orthorhombic LaSbS₃ (Pnma)
functional: DFT (r2SCAN)
volume of the unit cell (Z = 4): 475.0 Å³

orthorhombic VWGe₂Si₂ (Cmmm)
functional: DFT-PBE
volume of the unit cell: 170.5 Å³
number of atoms in the cell: 12

CaNiCu (Imma)
functional: DFT (r2SCAN)
volume of the unit cell: 190.1 Å³
number of formula units Z: 4

orthorhombic Sc₃AlO (Cmmm)
functional: DFT (r2SCAN)
volume of the unit cell: 339.4 Å³
number of atoms in the cell: 20
volume per atom: 16.97 Å³

Mn2NiAl (P4/mmm)
functional: r²SCAN+rVV10
volume of the unit cell: 153.7 Å³
number of formula units Z: 3

monoclinic BiSbTe₃ (P2₁/m)
functional: r²SCAN+rVV10
volume of the unit cell (10 atoms): 340.5 Å³
volume per atom: 34.05 Å³

trigonal BaSrHgAs₂ (P3m1)
functional: PET-OMAD-S (machine-learned potential)
volume of the unit cell: 149.0 Å³
number of atoms in the cell: 5

tetragonal Hf₂ZrRh (P4/mmm)
functional: r²SCAN+SOC
volume of the unit cell (4 atoms): 78.91 Å³

Ni2GeP (Pbcm)
functional: DFT (r2SCAN)
volume of the unit cell (Z = 4): 207.4 Å³
volume per atom: 12.96 Å³

triclinic CaCuMgVSe₄ (P1)
functional: DFT (r2SCAN)
volume of the unit cell (80 atoms): 1796 Å³

In6Al2PtO8 (Fm-3m)
functional: DFT-PBEsol
volume of the unit cell: 984.0 Å³
number of formula units Z: 4
volume per atom: 14.47 Å³

tetragonal ScNbO₄ (P4̄m2)
functional: DFT-PBEsol
volume of the unit cell (6 atoms): 62.29 Å³

trigonal Ga₂BSb₃ (P3m1)
functional: DFT (LDA)
volume of the unit cell: 144.9 Å³
number of atoms in the cell: 6

tetragonal Cu₂GePBi (P4mm)
functional: PET-MAD-S 1.6 (machine-learned potential)
volume of the unit cell (Z = 1): 99.58 Å³

WCr3N4 (P-6m2)
functional: DFT-PBE
remark: doubtful
volume of the unit cell: 70.19 Å³
number of formula units Z: 1

tetragonal U₂Ni₂Sn (P4/mbm)
functional: DFT (r2SCAN)
volume of the unit cell (10 atoms): 196.8 Å³
volume per atom: 19.68 Å³